At the GGA-PBEsol level, Pt1 Ru2 (P-3m1, #164) shows a cell volume V (Z = 1) of 41.78 Å³.
According to r2SCAN meta-GGA, N2 W1 Zr1 (Pnma, #62) has a cell volume V (16 atoms) of 177.0 Å³ and a volume per atom of 11.06 Å³.
According to r²SCAN+SOC, Sc1 Zn3 (Fm-3m, #225) has a cell volume V of 250.2 Å³ and a number of formula units Z of 4.
According to GGA-PBEsol, Al1 Ga1 O6 Y2 (R3, #146) has a cell volume V (hexagonal axes) of 317.6 Å³, a number of atoms in the cell of 30 and a volume per atom of 10.59 Å³.